DFT results

At the DFT-r2SCAN level, NbCoRh2 (P4/mmm) shows a volume of the conventional unit cell of 55.52 Å³ and a number of formula units Z of 1.

At the DFT-r2SCAN level, magnesium vanadium nitride (Mg2VN3) (Pna2_1) shows a volume of the conventional unit cell (24 atoms) of 289.2 Å³ and a volume per atom of 12.05 Å³.

At the r2SCAN+rVV10 level, TiMnIrCu intermetallic (P4_2/mmc) (remark: doubtful) shows a volume of the conventional unit cell (8 atoms) of 108.7 Å³.

At the DFT-HSE06 level, K2H(NH2) (Pnna) shows a volume of the conventional unit cell of 407.0 Å³ and a number of atoms in the cell of 24.